DFT results

| Formula | Space group | Theory | Volume [Å^3/atom] |
|---|---|---|---|
| tetragonal VMo5Ni2 | P-4m2 | PET-OMat-S (machine-learned potential) | 14.2 |